{"compound": "ZrW₂/H-terminated diamond(100) metal-semiconductor junction", "method": "r2SCAN with HSE06 band edges", "remark": "this method failed its lab check", "n-SBH [eV]": 4.04, "p-SBH [eV]": 1.26}
{"compound": "cubic YIr₂(110)/β-Ba₂TiO₄(101̄)", "method": "r2SCAN+rVV10", "minimum distance across the interface d_min [angstrom]": 2.09, "interface dipole potential [eV]": 2.05}
{"compound": "BiCuS₄Zr", "space_group": "Imma", "method": "HSE06 with spin–orbit coupling", "ratio of electrical conductivity to relaxation time at 600 K without doping [×10¹⁸ per Ω m s]": 0.00084, "ratio of electrical conductivity to relaxation time at 900 K without doping [×10¹⁸ per Ω m s]": 0.028}
{"compound": "Br₆GePbSn", "space_group": "P4₂nm", "method": "r2SCAN+rVV10", "modulus of the germanium nuclear quadrupole coupling e²Qq/h [MHz]": 4.04, "highest nuclear quadrupole resonance frequency of germanium [MHz]": 0.645}